Computed values

PBE gives the platinum niobium sulfide PtNbS2 (P-6m2, hexagonal) a volume of the conventional unit cell of 70.36 Å³ and a number of formula units Z of 1.

Stillinger-Weber (force field) predicts that Cd6S3SeTe2 (Pmm2, orthorhombic) has a unit cell volume (Z = 1) of 337.4 Å³.

PET-OMat-S (machine-learned potential) gives AlB2-type ZrB2 a volume of the unit cell (3 atoms) of 30.89 Å³.

PBEsol gives the rubidium strontium tungsten oxide Rb2SrWO5 (Cmcm, orthorhombic) a unit-cell volume of 635.0 Å³ and a number of formula units Z of 4.

PBE gives the hafnium tin sulfide HfSn3S8 (R-3m, rhombohedral) a unit cell volume (hexagonal axes, Z = 3) of 876.9 Å³ and a volume per atom of 24.36 Å³.

PBEsol gives the barium calcium telluride BaCaTe2 (R-3m, rhombohedral) a cell volume (hexagonal axes) of 435.3 Å³ and a number of formula units Z of 3.

r2SCAN+rVV10 predicts that Te2SO7 (Pmn2_1, orthorhombic) has a unit cell volume (Z = 2) of 284.8 Å³.

rev-vdW-DF2 predicts that the tungsten molybdenum selenide WMoSe4 (P-3m1, trigonal) has a cell volume of 246.6 Å³ and a number of atoms in the cell of 12.

PET-OMat-S (machine-learned potential) gives the iron aluminum silicide Fe3Al2Si (P-3m1, trigonal) a unit cell volume of 67.72 Å³ and a number of atoms in the cell of 6.

PET-MAD-S 1.6 (machine-learned potential) predicts that AlGa2B3N2Sb4 (Cm, monoclinic) has a cell volume V (Z = 2) of 429.0 Å³.

PBEsol gives the zirconium rhodium arsenide ZrRhAs (F-43m, cubic) a unit cell volume (12 atoms) of 219.5 Å³.

PBE gives the zirconium tantalum carbide ZrTaC2 (Pmm2, orthorhombic) a volume of the conventional unit cell of 50.31 Å³ and a number of atoms in the cell of 4.